Formula  Space group  Case  Method  Result
ordered AgGaTe₁.₅S₀.₅  #5  holes  HSE06 + spin-orbit coupling  maximum power factor per unit relaxation time (PF/τ) for Seebeck magnitudes ≥ 100 μV/K at 300 K 4.2 ×10¹⁰ W/(m K² s); maximum power factor per unit relaxation time (PF/τ) for Seebeck magnitudes ≥ 100 μV/K at 600 K 21 ×10¹⁰ W/(m K² s)
ordered Hg₀.₅Zn₀.₅Te  #122  under 3 GPa pressure  HISS  minimum optical phonon frequency ω_min at the Γ point (imaginary modes negative) 29.98 cm-1